DFT results

At the DFT (PBEsol) level, L12 PtPd3 (space group Pm-3m) shows a cell volume (Z = 1) of 58.52 Å³.